First-principles data

Ge$_2$TeSe (Pmc2$_1$, orthorhombic) by rev-vdW-DF2 → volume of the unit cell 208.2 Å³, number of formula units Z 2